Simulation summary

tetragonal Ac₂SeSBr₂ (space group #115), +1.5% (001) biaxial strain
functional: PBEsol
lowest optical phonon frequency at Γ (imaginary shown as negative): 52.77 cm^-1
one-third of the trace of the high-frequency dielectric tensor: 5.162
directionally averaged long-wavelength refractive index: 2.272
double refraction (n_e − n_o): -0.124